Q: What does r²SCAN give for PbHfF6 (Cmme)?
A: The unit cell volume (32 atoms) is 447.4 Å³ and the volume per atom is 13.98 Å³.

Q: What does r²SCAN give for hexagonal MnFeAl intermetallic (P6_3/mmc, #194)?
A: The unit cell volume (6 atoms) is 80.16 Å³.

Q: What does LDA give for rhombohedral strontium zirconium oxide SrZrO3 (R3c, #161) (remark: doubtful)?
A: The unit cell volume (hexagonal axes, Z = 6) is 403.5 Å³.

Task: estimate the SOGGA11 result for CrVZrN3 (P3m1).
Answer: conventional cell volume (Z = 1) 58.71 Å³ and volume per atom 9.786 Å³

Task: estimate the GGA-PBEsol result for Hf2FeCu (Fm-3m).
Answer: unit cell volume 250.0 Å³ and number of formula units Z 4

Task: estimate the PET-MAD-S 1.6 (machine-learned potential) result for orthorhombic hafnium tungsten niobium nitride HfWNbN3 (Imm2, #44).
Answer: volume of the conventional unit cell 130.9 Å³ and number of formula units Z 2

Q: What does GGA-PBE give for face-centered cubic Mo?
A: The unit cell volume is 64.00 Å³ and the number of atoms in the cell is 4.

Q: What does GGA-PBEsol give for orthorhombic La4NiGa3 intermetallic (Pmm2, #25)?
A: The conventional cell volume (Z = 1) is 201.5 Å³.

Task: estimate the r2SCAN, at 300 K with vibrations result for Mg7Si4O14(OH)2 (C2).
Answer: unit cell volume 546.9 Å³ and number of formula units Z 2

Task: estimate the r2SCAN+U result for triclinic Li2Fe(CO3)(PO4) (P-1, #2).
Answer: unit cell volume (Z = 2) 259.4 Å³

Q: What does r²SCAN give for Cs2Te5 (C2/m)?
A: The volume of the conventional unit cell is 612.1 Å³ and the number of atoms in the cell is 14.

Task: estimate the GGA-PBEsol result for tetragonal CuIn5 intermetallic (P4/mmm, #123).
Answer: unit-cell volume (6 atoms) 135.2 Å³

Q: What does GGA-PBEsol give for orthorhombic potassium lithium phosphide KLi2P (Pmmn, #59)?
A: The volume of the conventional unit cell (8 atoms) is 169.7 Å³ and the volume per atom is 21.21 Å³.

Task: estimate the GGA-PBE result for Li3LaCS (P3m1).
Answer: unit-cell volume 89.54 Å³, number of formula units Z 1 and volume per atom 14.92 Å³

Task: estimate the r2SCAN+rVV10 result for MgCdSe4 (R-3).
Answer: cell volume (hexagonal axes) 1680 Å³, number of formula units Z 12 and volume per atom 23.34 Å³

Task: estimate the r2SCANh result for C15 ZrCo2 (Fd-3m).
Answer: unit cell volume (Z = 8) 340.8 Å³

Q: What does AM05 give for Pb2ZrTiO6 (R3m)?
A: The conventional cell volume (hexagonal axes) is 402.1 Å³ and the number of atoms in the cell is 30.

Q: What does r²SCAN give for rhombohedral yttrium indium nitride YInN2 (R-3m, #166)?
A: The volume of the conventional unit cell (hexagonal axes, 12 atoms) is 163.3 Å³ and the volume per atom is 13.61 Å³.

Q: What does GGA-PBEsol give for orthorhombic cadmium zinc oxide CdZn2O3 (Imm2, #44)?
A: The unit cell volume is 156.4 Å³, the number of formula units Z is 2 and the volume per atom is 13.03 Å³.

Task: estimate the r²SCAN result for CaLaCu2Ge4 (Amm2).
Answer: volume of the unit cell (16 atoms) 314.2 Å³

Q: What does r²SCAN give for tetragonal CaAg2Cd9 intermetallic (I4_1/amd, #141)?
A: The cell volume V is 1051 Å³ and the number of formula units Z is 4.

Task: estimate the r²SCAN result for orthorhombic Co5Hg intermetallic (Cmmm, #65).
Answer: volume of the unit cell (12 atoms) 148.8 Å³ and volume per atom 12.40 Å³

Task: estimate the r2SCAN+U result for rhombohedral aluminum chromium rhodium oxide AlCr12Rh7O48 (R3, #146).
Answer: unit cell volume (hexagonal axes) 2962 Å³ and number of atoms in the cell 204

Task: estimate the r2SCAN+rVV10 result for tetragonal lithium radium phosphide LiRaP (P4/nmm, #129).
Answer: volume of the unit cell 155.8 Å³ and number of formula units Z 2

Task: estimate the r2SCAN+rVV10 result for hexagonal rubidium sodium niobium selenide RbNaNb2Se4 (P6_3/mmc, #194).
Answer: volume of the unit cell 349.9 Å³ and number of atoms in the cell 16

Q: What does r²SCAN give for monoclinic Cu2SiS3 (Cc)?
A: The unit-cell volume (Z = 4) is 417.7 Å³.

Q: What does r2SCAN+rVV10 give for hexagonal TiCuSn intermetallic (P6_3mc, #186)?
A: The cell volume (Z = 2) is 99.36 Å³.

Q: What does r²SCAN give for hexagonal Ni2InSn intermetallic (P6_3/mmc, #194)?
A: The conventional cell volume (8 atoms) is 127.5 Å³.

Q: What does PET-OMat-S (machine-learned potential) give for tetragonal SrMg3La2 intermetallic (P4/mmm, #123)?
A: The unit-cell volume (Z = 1) is 197.4 Å³.

Q: What does revPBE give for cubic Li3In intermetallic (Fm-3m, #225)?
A: The unit cell volume (Z = 4) is 305.4 Å³ and the volume per atom is 19.09 Å³.

Task: estimate the SevenNet-0 (machine-learned potential) result for Au5Sn (R32) (remark: doubtful: it relaxed to a cell whose proportions differ from the given one's by over 8%).
Answer: unit-cell volume (hexagonal axes, 18 atoms) 345.9 Å³ and volume per atom 19.22 Å³

Task: estimate the r²SCAN result for cubic beryllium oxide BeO (Fm-3m, #225).
Answer: volume of the unit cell 47.36 Å³ and number of atoms in the cell 8